{"formula": "ordered Sb2Se1.5S1.5", "sg": "P21/m", "xc": "a photodiode's simulation (drift-diffusion, with HSE06's gap and carriers and r2SCAN+rVV10's spectrum)", "bandwidth-efficiency product [GHz]": 0.00, "QE (λ = 940 nm) [%]": 0.00}